monoclinic LiCm(CO3)2 (space group C2/c); r2SCAN meta-GGA; effective density of valence states at 300 K 7.9e+19 per cm³; distance to the next valence band of its spin 0.19 eV; distance to the valence top of the other spin 0.61 eV
hexagonal AlNi2Ca (space group P63/mmc); r2SCAN, quasi-harmonic to first order; mean linear thermal expansion at 300 K by r2SCAN 11.57 10⁻⁶/K; mean linear thermal expansion from 300 to 1000 K by r2SCAN 12.4 10⁻⁶/K; mean Grüneisen parameter at 300 K by r2SCAN 1.04; thermal pressure coefficient at 300 K by r2SCAN 2.24 MPa/K
monoclinic BaGeSi5N8 (space group Cm), B_Si; r2SCAN, against HSE06's band edges; defect's donor level, below the conduction-band bottom 3.56 eV; defect's acceptor level, above the valence-band top 1.63 eV; defect's deepest level, from the nearer band edge 1.63 eV
tetragonal ordered Mg0.25Cd0.5Zn0.25Se (space group P-42m); PET-MAD-S 1.6 (machine-learned potential) (remark: without LO-TO splitting); highest zone-center phonon 286 cm⁻¹
orthorhombic RuYb2B6 (space group Pbam); r2SCAN meta-GGA; formation energy -0.64 eV per atom
C6H18N4O4 (space group P21/c); r2SCAN+rVV10; energy above hull 73 meV/atom; cohesive energy 4.21 eV/atom; density 1.38 g/cm³
Ta2Co/InGaP2(001); r2SCAN with HSE06 band edges (remark: this method failed its lab check); electron barrier 0.87 eV; hole barrier 0.87 eV
CsAgAu2Se2 (space group C2/m); r2SCAN+rVV10; electron effective mass 0.39 electron masses
tetragonal AlLi2NF2 (space group P4/nmm); r2SCAN meta-GGA; theoretical band gap 5.85 eV
LiSrCrF6 (space group P312); r2SCAN + SOC; orbital moments (spins along c, Cr) -0.026 μB; orbital moments (spins along [1 −1 0], Cr) -0.026 μB
rhombohedral IrLu6O12 (space group R-3); r2SCAN meta-GGA; electrons per atom (filled shells, O 2p) 4.9; band centre from the valence band top (filled shells, O 2p) -2.43 eV
gamma-eucryptite (AlLiSiO4); the RPA on formation and cohesion (on r2SCAN's orbitals); cohesive energy by the RPA 5.78 eV per atom; formation energy by the RPA -3.07 eV per atom; vs experiment: AlLiSiO4 (phase not stated): formation enthalpy -2124.2 kJ/mol (298 K)
tetragonal BeCu2GeS4 (space group I-42m), n-type carriers; HSE06 + SOC; Seebeck coefficient at 300 K (doping 1e+18 per cm³) -459 μV/K; Seebeck coefficient at 300 K (doping 1e+19 per cm³) -266 μV/K; Seebeck coefficient at 300 K (doping 1e+20 per cm³) -112 μV/K; Seebeck coefficient at 300 K (doping 1e+21 per cm³) -28 μV/K
monoclinic NdKGeS4 (space group P21), at 600 K; r2SCAN+rVV10; median free path (heat carriers) 7.2 nm; median speed (heat carriers) 2.0 km/s; median lifetime (heat carriers) 3.2 ps
tetragonal Pd2MgY3 (space group P4/mmm); r2SCAN meta-GGA; absorption of a small sphere in water (400 to 700 nm) 32 μm²/μm³; absorption of a small sphere in water (700 to 1350 nm) 7.2 μm²/μm³
monoclinic C6H2Cl3OTl (space group C2/c); r2SCAN+rVV10; electron density of states mass 2.0 m_e; effective density of conduction states at 300 K 7.2e+19 per cm³; distance to the next conduction band 0.00 eV; hole mass 11 m_e; hole density of states mass 9.0 m_e; effective density of valence states at 300 K 6.8e+20 per cm³
Ir2VGa (space group P4/mmm); r2SCAN meta-GGA; states at the Fermi level per eV per atom of its element (Ir 5d) 0.28; states at the Fermi level per eV per atom of its element (V 3d) 0.78; states at the Fermi level per eV per atom of its element (Ga 4s) 0.018; states at the Fermi level per eV per atom of its element (Ga 4p) 0.083
monoclinic Pd3NiZrHf2As4 (space group Pm); r2SCAN meta-GGA; mean Bader charge (Hf) 1.73 e; mean Bader charge (Zr) 1.64 e; mean Bader charge (Ni) -0.18 e; mean Bader charge (Pd) -0.46 e; mean Bader charge (As) -0.89 e
cubic AlCo2Ge (space group Fm-3m); r2SCAN meta-GGA; largest atomic moment 0.80 μB; magnetisation 0.34 T; size of the spin polarisation at Fermi level 43 %; lead of parallel spins over the best other order 54 meV per magnetic atom
monoclinic NpCe2Tl3S6 (space group C2/m); r2SCAN+rVV10; electron density of states mass 8.2 m_e; effective density of conduction states at 300 K 5.9e+20 per cm³; distance to the next conduction band of its spin 0.00 eV; distance to the conduction bottom of the other spin 0.29 eV; hole density of states mass 16 m_e; effective density of valence states at 300 K 1.6e+21 per cm³
triclinic Na2Se2O7 (space group P-1), at 300 K; r2SCAN meta-GGA; frequency below which heat is carried (50%) 40 cm-1
tetragonal In3ZnRh4 (space group P4/mmm); r2SCAN meta-GGA; unscreened plasma energy of free electrons 4.49 eV; least unscreened plasma energy over polarisations 4.18 eV; lowest plasmon 12.96 eV; sunlight absorbed by an opaque piece 45 %; daylight through a 10 nm film 26 %; width of hyperbolic range 0.00 eV
rhombohedral Al2ScCON (space group R-3m); r2SCAN shifted to the HSE06 gap; refractive index at 589 nm (across c) 2.67; refractive index at 589 nm (along c) 2.61
MnScGaS4 (space group Pnma); r2SCAN meta-GGA; energy above hull 21 meV/atom; cohesive energy 4.52 eV/atom; density 3.43 g/cm³